Simulation summary

formula  symmetry  case  method  remark  result
Lu2TeS  P63/mmc  -  PBEsol  -  bulk modulus B 90 GPa
YCoGa3Ge  I4mm  -  r²SCAN  -  yttrium 4d occupation number per atom 2.3; mean energy of the filled yttrium 4d states measured from the Fermi level -3.05 eV; cobalt 3d occupation number per atom 8.0; mean energy of the filled cobalt 3d states measured from the Fermi level -1.85 eV; gallium 4s occupation number per atom 1.1; mean energy of the filled gallium 4s states measured from the Fermi level -6.71 eV
BaSrMgSb2  Cmc21  -  r2SCAN+rVV10 and r2SCAN  -  largest longitudinal piezoelectric stress constant 0.74 C/m2; highest longitudinal piezoelectric charge constant d 34.3 pC/N; largest shear piezoelectric strain coefficient 43.6 pC/N; hydrostatic d coefficient magnitude 12.3 pC/N; effective g_33 along the optimum direction 196 mV m/N; maximum piezoelectric coupling k² for the thickness mode 9.8 %
InGaPSb  I212121  neutral phosphorus antisite on the gallium site, 32-atom cell, from the pure elements  OFR2  doubtful: it includes the strain energy of another functional's geometry  E_f 2.10 eV